Calculated properties

| Crystal | Symmetry | Theory | Free-carrier plasma frequency [eV] | √⟨v_F²⟩ [×10⁵ m/s] | Electrical resistivity times electron MFP [×10⁻¹⁶ Ω m²] | ħω_p,min [eV] | Drude plasma energy (maximum over directions) [eV] | Figure of merit ρλ along the optimal transport axis [×10⁻¹⁶ Ω m²] |
|---|---|---|---|---|---|---|---|---|
| ZrCuSiP | P4/nmm | r2SCAN | 3.32 | 6.87 | 31.8 | 2.21 | 3.75 | 26.1 |